Calculated properties

We ran r2SCAN on Zr₃Ru₃Ge₂Si [P6̄2m] and found that its resistivity × MFP, worst axis is 50.5 ×10⁻¹⁶ Ω m². We ran r2SCAN on YAuSn [P6₃mc] and found that its resistivity × MFP, worst axis is 187 ×10⁻¹⁶ Ω m².